Computed values

According to DFT-r2SCAN, In2Ti5N3 (R-3m) has a conventional cell volume (hexagonal axes) of 399.6 Å³ and a number of formula units Z of 3.

According to DFT-r2SCAN, Cs2Li3GaS4 (Ibam) has a conventional cell volume (40 atoms) of 952.4 Å³.

At the Stillinger-Weber (force field) level, tetragonal CdZn4S5 (I-4m2, #119) shows a conventional cell volume of 414.3 Å³, a number of formula units Z of 2 and a volume per atom of 20.71 Å³.

At the r²SCAN+rVV10 level, MgMoTeO6 (P21212) shows a conventional cell volume of 232.6 Å³, a number of atoms in the cell of 18 and a volume per atom of 12.92 Å³.

At the PET-MAD-S 1.6 (machine-learned potential) level, CdZn2STe2 (I-4m2) shows a conventional cell volume (Z = 2) of 327.2 Å³.

At the vdW-DF3-opt1 level, InBi (P4/nmm) shows a conventional cell volume of 118.7 Å³, a number of formula units Z of 2 and a volume per atom of 29.67 Å³.

According to DFT-r2SCAN, monoclinic ZnIn3Sn (P2_1/c, #14) has a conventional cell volume (Z = 4) of 497.2 Å³.

According to DFT-HSE06, BaMn2N2 (I4/mmm) has a conventional cell volume (10 atoms) of 150.6 Å³ and a volume per atom of 15.06 Å³.

At the r²SCAN+rVV10 level, orthorhombic Ni2S (Cmcm, #63) shows a conventional cell volume (12 atoms) of 168.5 Å³ and a volume per atom of 14.04 Å³.

According to SevenNet-0 (machine-learned potential), cubic GdB12 (gadolinium dodecaboride) (Fm-3m, #225) has a conventional cell volume (Z = 4) of 424.6 Å³.

According to DFT-PBEsol, orthorhombic CaMgAu2Ga (F222, #22) has a conventional cell volume of 414.7 Å³ and a number of formula units Z of 4.

According to DFT-r2SCAN, LiCu2O2 (Pnma) has a conventional cell volume of 200.0 Å³ and a number of formula units Z of 4.

According to DFT-r2SCAN, tetragonal LaSi2 (lanthanum disilicide) (P4_2/mmc, #131) has a conventional cell volume of 261.7 Å³, a number of atoms in the cell of 12 and a volume per atom of 21.81 Å³.

According to DFT-PBE, monoclinic U2BC (C2/m, #12) has a conventional cell volume of 219.8 Å³, a number of formula units Z of 4 and a volume per atom of 13.74 Å³.

According to DFT-PBEsol, WCoNi2Ge2 (P4mm) has a conventional cell volume of 76.33 Å³ and a number of formula units Z of 1.

At the rev-vdW-DF2 level, orthorhombic Pb6Te3Se2S (Pmm2, #25) shows a conventional cell volume (12 atoms) of 377.1 Å³.

According to DFT-r2SCAN, monoclinic B4N3P (Cm, #8) has a conventional cell volume (16 atoms) of 116.6 Å³.

According to DFT-r2SCAN, triclinic Ba4BiAu7F32 (P1, #1) has a conventional cell volume (44 atoms) of 733.9 Å³.

At the DFT-r2SCAN level, PtMoO4 (P21212) shows a conventional cell volume (Z = 2) of 133.3 Å³.

According to LAK, hexagonal Ti5Ge3 (P6_3/mcm, #193) has a conventional cell volume of 263.0 Å³ and a number of atoms in the cell of 16.

At the DFT-PBE level, cubic Mo4Cr2B (Fd-3m, #227) shows a conventional cell volume (112 atoms) of 1514 Å³.

According to DFT-r2SCAN, trigonal BaPb3Sn2 (P-3m1, #164) has a conventional cell volume of 194.9 Å³, a number of atoms in the cell of 6 and a volume per atom of 32.49 Å³.

At the DFT-r2SCAN level, rhombohedral TiNb3O6 (R-3, #148) shows a conventional cell volume (hexagonal axes, Z = 6) of 784.2 Å³ and a volume per atom of 13.07 Å³.

At the DFT-r2SCAN level, monoclinic Ag2Zn3Al (C2/m, #12) shows a conventional cell volume of 386.2 Å³ and a number of formula units Z of 4.

At the r²SCAN+rVV10 level, Ni4AlPSe4 (P-3m1) shows a conventional cell volume (20 atoms) of 348.0 Å³ and a volume per atom of 17.40 Å³.

At the DFT-PBEsol level, tetragonal NbPdAg (I4mm, #107) shows a conventional cell volume (Z = 2) of 96.81 Å³.

According to DFT-r2SCAN, orthorhombic Ru2Ge (Pnma, #62) has a conventional cell volume (12 atoms) of 165.3 Å³.

At the PW91 level, YSeH (P-6m2) shows a conventional cell volume of 50.08 Å³, a number of formula units Z of 1 and a volume per atom of 16.69 Å³.

According to MACE-MPA-0 (machine-learned potential), trigonal CrFe2Ir9 (P-3m1, #164) has a conventional cell volume of 168.4 Å³, a number of formula units Z of 1 and a volume per atom of 14.03 Å³.

According to r²SCAN+rVV10, Os5Ga2Si6 (I4122) has a conventional cell volume of 729.6 Å³ and a number of formula units Z of 4.

According to DFT-r2SCAN, Sr2NiIrO6 (I4/m) has a conventional cell volume (40 atoms) of 482.0 Å³.

At the DFT-r2SCAN level, tetragonal Ca2TiO4 (I4/mmm, #139) shows a conventional cell volume of 173.0 Å³ and a number of formula units Z of 2.